We ran DFT (r2SCAN) on CaCu4Zn (F-43m) and found that its electronic DOS at the Fermi energy is 0.57 per eV per atom.
When RaIr2As2 (I4/mmm) is calculated with hybrid DFT (HSE06), the theoretical band-gap energy is 0.00 eV.